{"formula": "Zn3HgS3Se", "sg": "P3m1, no. 156", "xc": "Stillinger-Weber (force field)", "volume of the unit cell (8 atoms) [Å³]": 173.3}
{"formula": "LaMgNiN3", "sg": "P21/m", "xc": "DFT-r2SCAN", "volume of the unit cell [Å³]": 1258, "number of formula units Z": 12}
{"formula": "ZrFe3", "sg": "P63/mmc", "xc": "DFT-r2SCAN", "volume of the unit cell (Z = 6) [Å³]": 343.2}
{"formula": "NbHf5C6", "sg": "C2/m, no. 12", "xc": "DFT-r2SCAN", "volume of the unit cell (Z = 2) [Å³]": 294.0}
{"formula": "SnZn2SiP4", "sg": "I-4, no. 82", "xc": "DFT-r2SCAN", "volume of the unit cell (16 atoms) [Å³]": 330.9}
{"formula": "Cs5N3Se2", "sg": "I4/mcm, no. 140", "xc": "DFT-r2SCAN", "volume of the unit cell [Å³]": 1675, "number of atoms in the cell": 40, "volume per atom [Å³]": 41.88}
{"formula": "Ir2Cr2C", "sg": "R-3m, no. 166", "xc": "DFT-PBEsol", "volume of the unit cell (hexagonal axes, 15 atoms) [Å³]": 167.1, "volume per atom [Å³]": 11.14}
{"formula": "MoZrSe4", "sg": "Cm, no. 8", "xc": "r2SCAN+D3(BJ)", "volume of the unit cell (Z = 2) [Å³]": 268.9}
{"formula": "CdK2SiS4", "sg": "I-4, no. 82", "xc": "DFT-r2SCAN", "volume of the unit cell (Z = 2) [Å³]": 421.4, "volume per atom [Å³]": 26.34}
{"formula": "Zn2CuAu", "sg": "Pmmn, no. 59", "xc": "DFT-HSE06", "volume of the unit cell [Å³]": 116.4, "number of formula units Z": 2}
{"formula": "Al3Ga3TeSe2S3", "sg": "P31m, no. 157", "xc": "r2SCAN+D3(BJ)", "volume of the unit cell (Z = 1) [Å³]": 291.0, "volume per atom [Å³]": 24.25}
{"formula": "WNb2B6", "sg": "R-3m, no. 166", "xc": "AM05", "volume of the unit cell (hexagonal axes, Z = 3) [Å³]": 240.2}